{"compound": "Rb2GaAlTe4", "space_group": "Fddd", "method": "r2SCAN+rVV10", "unit-cell volume (64 atoms) [Å³]": 2436}
{"compound": "SnGa2In2", "space_group": "C2/m", "method": "r²SCAN", "unit-cell volume (Z = 4) [Å³]": 483.2}